First-principles data

At the r²SCAN level, rhombohedral chromium carbodiimide (Cr2(CN2)3) (R-3c) (at 600 kelvin) shows a cubic anharmonic force as a percentage of the harmonic force at classical thermal displacements of 21.